Calculated properties

Formula  Symmetry  Functional  Result
tetragonal La2YIr2  P4/mbm, tetragonal  r²SCAN  unit-cell volume 251.6 Å³; number of formula units Z 2
delta-MoN  P63mc, hexagonal  PBE+U  unit-cell volume 180.8 Å³; number of formula units Z 8; volume per atom 11.30 Å³